Computed values

Cu5Si (Cmmm) by r2SCAN (remark: metallic, and in good metals electrons carry most of the heat) => Pugh's ductility index (B/G) 3.24, compressional wave velocity 5.30 km s⁻¹, shear sound velocity 2.48 km s⁻¹, mean sound velocity v_m 2.79 km s⁻¹, characteristic Debye temperature Θ 368 K, amorphous limit of the lattice thermal conductivity 1.1 W/mK